Calculated properties

Lu2MgZrS6 (C2/m) by r2SCAN → magnetic moment per formula unit 0.00 μB
La2MgPd2 (P4/mbm) by r2SCAN → magnetic moment per formula unit 0.00 μB
HfSrO3 (R-3) by HSE06 → magnetic moment per formula unit 0.00 μB
ZnRu (R-3m) by r2SCAN → magnetic moment per formula unit 0.00 μB